{"formula": "Tb₃WO₆(BO₃)", "sg": "P6₃", "case": "W vacancy defect (VW)", "xc": "r²SCAN with HSE06 band edges", "remark": "further charges may be stable; 4f levels left out", "(2-/-) level relative to the valence band maximum [eV]": 2.08, "(2-/-) level's depth below the conduction band minimum [eV]": 2.78, "(4-/2-) level relative to the valence band maximum [eV]": 3.17, "(4-/2-) level's depth below the conduction band minimum [eV]": 1.69, "(6-/4-) level relative to the valence band maximum [eV]": 3.37, "(6-/4-) level's depth below the conduction band minimum [eV]": 1.49}
{"formula": "Ba₄SbAsCl₂", "sg": "P2/m", "xc": "r²SCAN+rVV10", "electric field gradient V_zz at Sb [×10²¹ V/m²]": 5.91, "EFG asymmetry (Sb)": 0.19, "Sb quadrupolar coupling constant C_Q (absolute value) [MHz]": 77.5, "Sb NQR frequency ν_NQR (highest line) [MHz]": 23.1, "electric field gradient V_zz at As [×10²¹ V/m²]": 3.89, "EFG asymmetry (As)": 0.23}
{"formula": "RbCoTeO₆", "sg": "P312", "xc": "r²SCAN+U", "width of the fully spin-polarized energy window below the VBM [eV]": 0.36, "E_CBM(opposite spin) − E_CBM [eV]": 0.39}
{"formula": "In₇Sn₂Bi₃ intermetallic", "sg": "P2/m", "xc": "r²SCAN+rVV10", "product of resistivity and electron mean free path along the least favourable axis [×10⁻¹⁶ Ω m²]": 16.3}
{"formula": "ordered Mg₀.₅Zn₀.₅S", "sg": "Cm", "xc": "r²SCAN", "electron effective mass along [010] [m0]": 0.24, "electron mass parallel to the a-axis [m0]": 0.25, "effective mass of electrons along the ab-plane normal [m0]": 0.28}
{"formula": "magnesium copper tin telluride (MgCu₂SnTe₄)", "sg": "P-42m", "xc": "GGA-PBEsol", "B_0 [GPa]": 49}
{"formula": "rubidium beryllium plutonium fluoride (RbBe₂PuF₈)", "sg": "R32", "xc": "r²SCAN", "total magnetic moment per atom [μB/atom]": 0.42}
{"formula": "CdBe4Te5", "sg": "P-4m2", "xc": "HSE", "calculated band gap [eV]": 2.20}
{"formula": "MnCo₅Tl₆ intermetallic", "sg": "Cmmm", "case": "-1% biaxial strain in the (001) plane", "xc": "PBEsol+DMFT", "calculated band gap [eV]": 0.00}
{"formula": "K₃TbSi₂O₇", "sg": "P6₃/mcm", "xc": "HSE", "remark": "4f levels left out", "calculated band gap [eV]": 5.30}
{"formula": "half-Heusler ScPtSb", "sg": "F-43m", "case": "holes", "xc": "r²SCAN with spin–orbit coupling", "remark": "The undoped crystal's own electrons and holes change the coefficient by 10 μV/K or more up to 10¹⁸ per cm³ at 600 K and up to 10¹⁹ at 900 K, and the second set's often at heavier doping and lower temperature too. Those values hang on the gap, and on giving electrons and holes the same relaxation time. HSE06 gives these bands a gap of 0.79 eV", "thermopower at 300 K for a doping level of 1e+18 cm⁻³ [μV/K]": 426, "thermopower at 300 K for a doping level of 1e+19 cm⁻³ [μV/K]": 234, "thermopower at 300 K for a doping level of 1e+20 cm⁻³ [μV/K]": 85, "thermopower at 300 K for a doping level of 1e+21 cm⁻³ [μV/K]": 26}
{"formula": "lanthanum platinum copper germanide (La₂PtCu₄Ge₃)", "sg": "P-4m2", "xc": "r²SCAN", "density of states at the Fermi energy [per eV per atom]": 0.40}
{"formula": "Fm-3m NbN(100) on Pm-3m SrMg(100)", "xc": "r²SCAN+rVV10", "separation work [J/m2]": 1.65, "shortest interfacial contact distance [angstrom]": 2.08, "Φ(NbN) − Φ(SrMg) [eV]": -0.207}
{"formula": "Ag₆Mo₂O₇ClF₃", "sg": "P3m1", "xc": "r²SCAN", "B/G": 8.03, "longitudinal elastic wave velocity (v_l) [km/s]": 3.65, "transverse elastic wave velocity v_t [km/s]": 1.19, "mean acoustic wave velocity [km/s]": 1.36, "Debye temperature T_D [K]": 164, "glass limit of κ_lat [W/m·K]": 0.55}
{"formula": "scandium indium sulfide (Sc₂InS)", "sg": "R3m", "xc": "r²SCAN", "occupation n_3d per Sc atom": 1.9, "occupied Sc 3d band center relative to the Fermi level [eV]": -2.25, "occupation n_5s per In atom": 1.3, "occupied In 5s band center relative to the Fermi level [eV]": -5.14, "occupation n_5p per In atom": 2.3, "occupied In 5p band center relative to the Fermi level [eV]": -1.92}
{"formula": "Cd₆S₂SeTe₃", "sg": "Cm", "case": "+1% biaxial strain in the (001) plane", "xc": "PET-OMAD-S+D3(BJ) (machine-learned potential)", "mean atomic volume [Å³/atom]": 28.9}
{"formula": "Ge₂WF₈", "sg": "P-1", "xc": "r²SCAN+U+rVV10", "Weiss temperature [K]": -1.6}
{"formula": "yttrium copper sulfide (YCuS₂)", "sg": "Pnma", "xc": "r²SCAN", "mean on-site force constant Φ_ii of Y [N/m]": 131, "mean on-site force constant Φ_ii of Cu [N/m]": 48, "mean on-site force constant Φ_ii of S [N/m]": 122}
{"formula": "lanthanum manganese zirconium sulfide (La₂MnZrS₆)", "sg": "P2₁/c", "case": "at 300 K", "xc": "r²SCAN", "median phonon MFP for thermal transport [nm]": 24, "median velocity of the phonons responsible for heat conduction [km/s]": 2.3, "median phonon scattering time for heat-carrying modes [ps]": 7.8}
{"formula": "TaNbCo₆Al₄ intermetallic", "sg": "I4/mmm", "xc": "MACE-MPA-0 (machine-learned potential)", "remark": "without LO-TO splitting", "top zone-centre optical mode [1/cm]": 365}
{"formula": "NiCu₂In intermetallic", "sg": "P4/mmm", "xc": "r²SCAN", "D(E) averaged from about 0.2 eV below to about 0.2 eV above E_F [states/eV per atom]": 0.453, "average v_F [10⁵ m/s]": 6.360, "G_VRH [GPa]": 50.29, "Hill Young's modulus E_H [GPa]": 135.3, "C11 [GPa]": 181.9, "C12 [GPa]": 140.9}
{"formula": "Pd(SO₄)₂", "sg": "C2/m", "xc": "r²SCAN+rVV10", "m_e* [m0]": 3.90}
{"formula": "Au₃In intermetallic", "sg": "I4/mmm", "xc": "r²SCAN", "PDOS(E_F) of gold 5d orbitals per eV per atom of Au": 0.080, "PDOS(E_F) of indium 5s orbitals per eV per atom of In": 0.15, "PDOS(E_F) of indium 5p orbitals per eV per atom of In": 0.37}
{"formula": "Sr₂CoN₂O₈", "sg": "C2/m", "xc": "HSE", "calculated band gap [eV]": 3.71}